DFT results

formula & space group & system & theory & remark & substitution energy [eV] \\
\hline
ordered Hf0.75Ti0.25N & Pm-3m & substitutional zirconium impurity at the titanium site, 1 in 4 & SCAN & doubtful: it includes the strain energy of another functional's geometry & -0.08 \\
CaAu2Cd & Fm-3m & Ag substituting for Au, 1 in 16 & WC & doubtful: it includes the strain energy of another functional's geometry & 0.58 \\
zinc silicon arsenide & R3m & substitutional silver impurity at the zinc site, 1 in 7 & PBE & - & 1.19 \\
Cd3SSe2 & P-3m1 & substitutional phosphorus impurity at the sulfur site, 1 in 4 & SevenNet-l3i5 (machine-learned potential) & - & 1.45 \\